Computed values

When PdSbO4 (Cmmm) is calculated with r2SCAN, the bulk elastic modulus is 200 GPa.